Compound & Space group & Theory & Result \\
\hline
trigonal AcScTeO$_{6}$ & P312, #149 & MACE-MPA-0+D3(BJ) (machine-learned potential) & cell volume V (9 atoms) 132.3 Å³; volume per atom 14.70 Å³ \\
Cu2ZrTe3 & Imm2 & DFT-HSE06 & cell volume V (12 atoms) 351.6 Å³ \\
LuMnCoSi2 & P4/nmm & DFT-PBEsol & cell volume V (Z = 2) 141.8 Å³ \\
trigonal Sc$_{2}$AlN$_{3}$ & P$\bar{3}$m1, #164 & DFT-PBE & cell volume V (Z = 1) 63.08 Å³ \\
KNaS & Pnma & DFT-r2SCAN & cell volume V 299.2 Å³; number of formula units Z 4 \\
rhombohedral BaTeO$_{3}$ & R3m, #160 & DFT-r2SCAN & cell volume V (hexagonal axes) 260.9 Å³; number of formula units Z 3 \\
NiAs-type RhBi & P63/mmc & DFT-PBE & cell volume V 86.36 Å³; number of atoms in the cell 4 \\
C10H20CuN2O4 & P1 & r²SCAN+rVV10 & cell volume V 286.0 Å³; number of formula units Z 1 \\
rhombohedral BiCd$_{2}$GaO$_{6}$ & R3, #146 & DFT-r2SCAN & cell volume V (hexagonal axes, Z = 3) 366.6 Å³ \\
tetragonal TiRh$_{4}$Zn$_{2}$Si & P4/mmm, #123 & DFT-r2SCAN & cell volume V (8 atoms) 106.3 Å³; volume per atom 13.29 Å³ \\
rhombohedral Nb$_{2}$Ti$_{3}$Ir & R$\bar{3}$m, #166 & DFT-HSE06 & cell volume V (hexagonal axes, Z = 3) 301.8 Å³ \\
triclinic K$_{4}$Li$_{3}$Be$_{3}$(BF$_{4}$)F$_{12}$ & P1, #1 & DFT-PBEsol & cell volume V (Z = 2) 824.6 Å³; volume per atom 15.27 Å³ \\